Mg-Fe-Rh compound MgFeRh (P4/nmm, no. 129)
functional: r2SCAN
energy above the ground-state hull: 39 meV/atom
cohesive energy (E_coh): 4.22 eV per atom
D(EF): 0.32 per eV per atom
bare Sommerfeld coefficient: 2.28 mJ/(mol K²)
calculated density: 6.75 g/cm^3